r²SCAN run on K2ThPbSeS3 (Pm, no. 6) finished: minimum optical phonon frequency ω_min at the Γ point (imaginary modes negative) = 41.97 1/cm, mean high-frequency relative permittivity = 5.173, orientationally averaged refractive index in the long-wavelength limit = 2.274
r²SCAN run on Ti5AuIn4 (P4/mmm, no. 123) finished: Ti 3d PDOS per atom integrated over occupied states = 2.9, E_F-referenced center of mass of the occupied Ti 3d partial DOS = -1.38 eV, Au 5d PDOS per atom integrated over occupied states = 9.5, E_F-referenced center of mass of the occupied Au 5d partial DOS = -5.24 eV, In 5s PDOS per atom integrated over occupied states = 1.1, E_F-referenced center of mass of the occupied In 5s partial DOS = -6.33 eV
r²SCAN run on PdGa4 (P-42_1c, no. 114) finished: N_4d(E_F) of Pd in states/(eV·Pd atom) = 0.24, N_4s(E_F) of Ga in states/(eV·Ga atom) = 0.12, N_4p(E_F) of Ga in states/(eV·Ga atom) = 0.22
mBEEF run on MoCoRhGa (P4/nmm, no. 129), 1 + 1 superlattice finished: net spin moment = 0.27 Bohr magnetons per atom
PET-MAD-S 1.6 (machine-learned potential) run on Ti2MoAu (P4/mmm, no. 123) finished: minimum optical phonon frequency ω_min at the Γ point (imaginary modes negative) = 114.7 1/cm
HSE06+D3(BJ) run on C14H8Se2 (P2_1/c, no. 14) finished: theoretical smallest direct gap = 3.133 eV, G_VRH = 4.81 GPa, polycrystalline Young's modulus (Hill) = 12.51 GPa, Poisson's ratio (Hill) = 0.301
PET-OMat-S (machine-learned potential) run on CrFe2Pd2 (I4/mmm, no. 139), at 3 GPa finished: minimum optical phonon frequency ω_min at the Γ point (imaginary modes negative) = 92.69 1/cm
r²SCAN+U run on NiF3 (C2/c) finished: net spin moment = 0.25 Bohr magnetons per atom
r²SCAN shifted to the HSE06 gap run on KLiCeO3 (P2_1/m, no. 11) finished: RI (long-wavelength limit) = 1.82, clamped-ion dielectric permittivity ε(∞) = 3.32, n(589 nm) = 1.87, double refraction at long wavelengths = 0.190, Δn at 589 nm = 0.212, V_d = 26
r²SCAN with spin–orbit coupling run on Zn2Ti3O8 (P4332), electrons finished: peak relaxation-time-normalized power factor at 300 K = 3.6 ×10¹⁰ W/(m K² s), peak relaxation-time-normalized power factor at 600 K = 8.5 ×10¹⁰ W/(m K² s)
r²SCAN+rVV10 with HSE06 band edges run on CdSe(110) (F-43m)/BaSnF6(01-12) (R-3) heterostructure finished: valence band offset ΔE_v (positive if lower in the substrate) = 5.01 eV, conduction band offset ΔE_c (positive if lower in the substrate) = -1.35 eV
HISS run on La2ScZrAs4 (P2/m, no. 10), neutral lanthanum antisite on the scandium site (La_{Sc}), 32-atom cell finished: N(E) within ~0.4 eV of E_F = 0.220 states/eV per atom
PBEsol run on Li6S2Se (I4/mmm), -1.5% biaxial strain in the (001) plane finished: ΔE vs. the undeformed cell = 2.037 meV atom⁻¹, half-trace of the in-plane stress tensor (compression negative) = -1.398 GPa
r²SCAN run on SrMgZn (P-6m2, no. 187) finished: minimum optical phonon frequency ω_min at the Γ point (imaginary modes negative) = 88.29 1/cm
r²SCAN run on AuGaS2 (R-3m, no. 166) finished: elastic constant C11 = 108 GPa, elastic constant C12 = 40.6 GPa, elastic constant C13 = 51.1 GPa, elastic constant C33 = 326 GPa, elastic constant C44 = 9.3 GPa, elastic constant C14 = 9.3 GPa
HSE06 run on K4NpF10 (I4/m, no. 87) finished: theoretical band-gap energy = 0.20 eV